First-principles data

r2SCAN+rVV10 gives BaSrYSbO6 (F-43m) a magnetic moment per formula unit of 0.00 μB.